Simulation summary

1. Cs$_{2}$ReBr$_{5}$Cl [I4mm]: r2SCAN+rVV10 distance to the next valence band of its spin 0.11 eV
2. 4H-SrMnO3 [P63/mmc]: r2SCAN+U distance to the next valence band of its spin 0.17 eV
3. Co$_{2}$Te$_{3}$O$_{7}$(SeO$_{3}$) [Pnma]: r2SCAN+U distance to the next valence band of its spin 0.00 eV
4. Mg3PuN4 [P2/c]: r²SCAN distance to the next valence band of its spin 0.00 eV
5. magnesium manganese nitride Mg$_{3}$MnN$_{3}$ [Cmcm]: r²SCAN distance to the next valence band of its spin 0.11 eV
6. Ca(O$_{2}$)$_{2}$ [P2/m]: r2SCAN+rVV10 distance to the next valence band of its spin 0.00 eV
7. thallium silver manganese iodide TlAgMnI$_{4}$ [I$\bar{4}$]: r2SCAN+U+rVV10 distance to the next valence band of its spin 0.10 eV
8. silver zinc tungsten oxide AgZn$_{2}$WO$_{6}$ [P2$_{1}$/c]: r²SCAN distance to the next valence band of its spin 0.00 eV
9. rubidium molybdenum sulfide Rb$_{2}$MoS$_{3}$ [P$\bar{1}$]: r2SCAN+rVV10 distance to the next valence band of its spin 1.09 eV
10. lithium thallium manganese bromide Li$_{2}$TlMnBr$_{6}$ [R$\bar{3}$]: r2SCAN+U+rVV10 distance to the next valence band of its spin 0.13 eV
11. Na$_{6}$Fe$_{2}$(CO$_{3}$)$_{4}$(SO$_{4}$) [Fddd]: r2SCAN+U distance to the next valence band of its spin 0.00 eV
12. Rb$_{2}$Ni(CO$_{3}$)$_{2}$ [R$\bar{3}$m]: r2SCAN+U distance to the next valence band of its spin 0.17 eV